PBE+D3(BJ) run on Bi3SbTe6 (space group #166) finished: unit cell volume (hexagonal axes, 60 atoms) = 1985 Å³
vdW-DF-cx run on In4Te3 (tetraindium tritelluride) (space group #166) finished: volume of the conventional unit cell (hexagonal axes, Z = 3) = 626.6 Å³
HSE06 run on Y3AlO6 (space group #36) finished: conventional cell volume (40 atoms) = 519.6 Å³
PBEsol run on L12 LuAl3 (space group #221) finished: cell volume = 71.17 Å³, number of formula units Z = 1, volume per atom = 17.79 Å³
r2SCAN run on Zr2TiN (space group #71) finished: unit cell volume = 135.4 Å³, number of formula units Z = 2
PBEsol run on Y5SnS4 (space group I4/m) finished: unit cell volume (20 atoms) = 442.2 Å³
SOGGA run on PbZnSeTe (space group P2/m) finished: unit cell volume (Z = 2) = 200.1 Å³, volume per atom = 25.01 Å³
HISS run on Ta3Fe (space group #223) finished: unit cell volume = 126.6 Å³, number of atoms in the cell = 8
r²SCAN+D4 run on Zn2SeS (space group #115) finished: cell volume V (4 atoms) = 83.44 Å³, volume per atom = 20.86 Å³
r2SCAN run on HfTi2TaN4 (space group P2/m) finished: unit cell volume = 82.64 Å³, number of formula units Z = 1
PBEsol run on Ru2CoAl4 (space group #166) finished: volume of the conventional unit cell (hexagonal axes) = 294.9 Å³, number of atoms in the cell = 21
PBEsol run on SrGeN2 (space group #14) finished: unit-cell volume = 240.3 Å³, number of formula units Z = 4, volume per atom = 15.02 Å³